Computed values

Formula, Space group, Functional, Cell volume (Z = 4) [Å³]
MgB2C2, Pbcn, r2SCAN, 188.8